Within r2SCAN meta-GGA, Sc4PtAgAu2 (space group R-3m) is found to have a wavelength (dip in reflectance) of 450 nm and a reflectance (dip in reflectance) of 27 %.

Within HSE06 hybrid DFT, ScY2Mg3 (space group P4/mmm, no. 123) is found to have a theoretical band gap of 0.00 eV.

Zn11CaSi (space group C2/m, no. 12) was studied in r2SCAN meta-GGA, where its states at the Fermi level equals 0.21 per eV per atom.

Within DFT (PBEsol), Pb2CN2BrCl (space group Cm, no. 8) is found to have a mean electronic relative permittivity of 5.616 and a long-wavelength refractive index (mean over directions) of 2.370.